First-principles data

Q: What does r2SCAN+rVV10 give for Be2CsNaO3 in No. 2?
A: The volume is 15.0 Å³/atom.

Q: What does MACE-MPA-0 (machine-learned potential) give for GaTaO4 in C2 (remark: without LO-TO splitting)?
A: The highest zone-center phonon frequency is 926 cm-1.

Q: What does PET-OMat-S+D3(BJ) (machine-learned potential) give for a sheet of BiSbSe3 in R3m (2 layers)?
A: The cleavage energy is 0.37 J/m2.

Task: estimate the DFT-PBE result for CsF3Ge in No. 160.
Answer: density 3.82 g/cm³, energy above competing phases 32 meV/atom and cohesive energy 4.04 eV/atom